Ga₃La₃Ru₂ (space group C2/m) | r2SCAN+D3(BJ) | unit cell volume (Z = 2): 368.1 Å³
CClTa (space group Pmmn) | r2SCAN+rVV10 | unit cell volume (6 atoms): 109.6 Å³
SnGeSi2O8 (space group C2) | r2SCAN+rVV10 | unit cell volume: 339.0 Å³ | number of atoms in the cell: 24 | volume per atom: 14.13 Å³
Ge₂O₆Sn (space group C222) | LDA | unit cell volume (18 atoms): 322.6 Å³ | volume per atom: 17.92 Å³
Cu₃MoTi₃ (space group R3m) | SevenNet-0 (machine-learned potential) (remark: doubtful: it relaxed to a cell whose proportions differ from the given one's by over 8%) | unit cell volume (hexagonal axes, Z = 3): 308.4 Å³
Rb2InGaAs2O (space group Cm) | r2SCAN | unit cell volume: 366.7 Å³ | number of formula units Z: 2
AlNiP₄Si₂ (space group I4̄2m) | r2SCAN | unit cell volume: 286.9 Å³ | number of formula units Z: 2
cotunnite-type S₂Th | MS2 | unit cell volume (12 atoms): 266.2 Å³